Calculated properties

CoMgTeO₆ (P312, No. 149) was studied in r2SCAN with spin–orbit coupling, where its orbital magnetic moment of cobalt with spins along [0 −0.06 1] equals 0.010 μB and its orbital magnetic moment of cobalt with spins along [0 1 0.08] equals 0.050 μB.

Cr₄InMnSe₈ (F4̄3m, No. 216) was studied in r2SCAN with spin–orbit coupling, where its orbital moment μL of Mn for spins parallel to the a axis equals 0.008 μB and its orbital moment μL of Cr for spins parallel to the a axis equals -0.006 μB.